Q: What does GGA-PBEsol give for Co2InY (Pmma) (remark: other calculations of this phase find no net moment)?
A: The magnetic moment is 2.13 μB per formula unit.

Task: estimate the r²SCAN result for Ca2InNiO5 (Ima2) (remark: another spin order may be lower).
Answer: magnetic moment 1.00 μB/formula unit